Calculated properties

compound  space group  functional  result
In3Al2GaN6  P31m, no. 157  PET-OMat-S (machine-learned potential)  unit cell volume (12 atoms) 161.6 Å³
Nb4MoBe2Si  I4/mcm  r²SCAN  cell volume V (Z = 4) 470.4 Å³